Calculated properties

With r²SCAN, we obtain for Mn3Rh13 in Amm2 a net magnetic moment μ of 0.00 μB per atom.
Calculations on MgMoF8 in P-1 with r2SCAN+rVV10 yield a net magnetic moment μ of 0.00 μB per atom.
Calculations on InNbO4 in P2/c with r²SCAN yield a net magnetic moment μ of 0.00 μB per atom.
With r²SCAN, we obtain for Ag3BiMg2O6 in R-3c a net magnetic moment μ of 0.00 μB per atom.